Simulation summary

Li$_{7}$Ag$_{2}$As$_{3}$ in P6$_{3}$cm by HSE06 hybrid DFT => computed minimum direct energy gap 0.26 eV, computed electronic band gap E$_{g}$ with SOC included 0.19 eV
MgTi3Se6 in P21/m by HSE06 hybrid DFT => computed E$_{gap}$ 0.48 eV